Computed values

Fe3O8Si2 in P2_1/c, #14, 600 K
functional: r2SCAN+U
ω at 50% κph accumulation: 76 cm-1
ω at 90% κph accumulation: 202 cm-1